Calculated properties

formula	symmetry	case	theory	result
Ag3Ga2Sn2	P-1	-	r2SCAN	interband ε2 (0.5 eV) 86; interband ε2 (0.75 eV) 63; interband ε2 (1 eV) 59; interband ε2 (1.25 eV) 50; interband ε2 (1.5 eV) 37; interband ε2 (2 eV) 17
TlPuTeO6	Ima2	-	r²SCAN+U	mean Bader basin volume (Tl) 35.0 Å³; mean Bader basin volume (Pu) 14.7 Å³; mean Bader basin volume (Te) 8.5 Å³; mean Bader basin volume (O) 15.5 Å³
RbHgSbCl6	P312, trigonal	-	r²SCAN+rVV10 shifted to the HSE06 gap	onset of direct absorption at 1 per μm 3.71 eV; computed onset above band gap 0.31 eV; onset of direct absorption at 10 per μm 4.54 eV; direct absorption at 589 nm 0.00 per μm; efficiency of an ideal solar cell 0.5 μm thick by direct absorption 0.3 %
fluorite CaF2	-	O substituting for F (OF)	PBE0	transition level above valence band (0/-1) 4.60 eV
K3LiP2O7	C2221, orthorhombic	-	r2SCAN	computed least direct gap 5.81 eV
GeSi2	I-4m2, tetragonal	-1% (001) biaxial strain	HSE06	computed band gap 1.0 eV
LaAuO3	Pbcm, orthorhombic	-	r2SCAN	rms displacement at 298 K (La, a) 0.071 Å; rms displacement at 298 K (La, b) 0.076 Å; rms displacement at 298 K (La, c) 0.068 Å; rms displacement at 298 K (Au, a) 0.077 Å; rms displacement at 298 K (Au, b) 0.066 Å; rms displacement at 298 K (Au, c) 0.059 Å
Y6IrTe5	C2/m, monoclinic	-	r²SCAN+rVV10	bulk modulus 55 GPa